Calculated properties

monoclinic NbMoSi4 in P2, #3
functional: r²SCAN
resistivity times mean free path along worst axis: 48.4 ×10⁻¹⁶ Ω m²

tetragonal Y2Pd3GaGe4 in P-4m2, #115
functional: r²SCAN
resistivity times mean free path along worst axis: 54.2 ×10⁻¹⁶ Ω m²

tetragonal Ni5Cu2Zn in I4/mmm, #139
functional: r²SCAN
resistivity times mean free path along worst axis: 11.6 ×10⁻¹⁶ Ω m²
spin polarisation of current: 37 %

YPt2In in Amm2
functional: r²SCAN
resistivity times mean free path along worst axis: 42.7 ×10⁻¹⁶ Ω m²

Sc5Ag2 in Ibam
functional: r²SCAN
resistivity times mean free path along worst axis: 50.5 ×10⁻¹⁶ Ω m²
spin polarisation of current: 19 %

CaSc5In6 in Immm
functional: r²SCAN
resistivity times mean free path along worst axis: 25.6 ×10⁻¹⁶ Ω m²

monoclinic Au2InGa2 in P21/m, #11
functional: r²SCAN
resistivity times mean free path along worst axis: 20.5 ×10⁻¹⁶ Ω m²

orthorhombic HfIr6Al5 in Immm, #71
functional: r²SCAN
resistivity times mean free path along worst axis: 48.5 ×10⁻¹⁶ Ω m²